DFT results

[r2SCAN+D3(BJ)] C2HgN2 [I-42d, #122]: unit cell volume (Z = 8) = 801.1 Å³
[MACE-MPA-0 (machine-learned potential)] SnSi9 [I-4m2]: volume of the conventional unit cell = 435.8 Å³, number of atoms in the cell = 20, volume per atom = 21.79 Å³
[PBEsol+D3(BJ)] AuAlS2 [P4_2/m, #84]: volume of the conventional unit cell = 180.4 Å³, number of formula units Z = 2
[EAM (force field)] MoPtNi2 [I-4m2, #119]: volume of the conventional unit cell = 103.0 Å³, number of atoms in the cell = 8
[PET-OMat-S (machine-learned potential)] Ti4Mn [I4/m, #87]: cell volume = 156.8 Å³, number of formula units Z = 2
[PET-OMat-S (machine-learned potential)] WV3N4 [Cmm2]: unit cell volume (16 atoms) = 144.9 Å³
[r2SCAN+D3(BJ)-ATM] silicon dichloride (SiCl2) [Pnma, #62]: unit-cell volume = 333.1 Å³, number of atoms in the cell = 12, volume per atom = 27.76 Å³
[DFT (LDA)] NaIr3B [P6/mmm, #191]: cell volume = 138.2 Å³, number of atoms in the cell = 10
[DFT-PBE] LiGaF4 [P-43m, #215]: unit cell volume (6 atoms) = 78.85 Å³
[PET-MAD-S 1.6+D3(BJ) (machine-learned potential)] Ag2MgSiSeTe3 [Cm, #8]: conventional cell volume (16 atoms) = 464.2 Å³
[r2SCANh] In5SnIrSi2O8S [I4, #79]: unit cell volume = 540.4 Å³, number of formula units Z = 2
[MACE-MPA-0 (machine-learned potential)] MoSi5Ge6 [P3m1, #156]: cell volume V (12 atoms) = 262.6 Å³, volume per atom = 21.89 Å³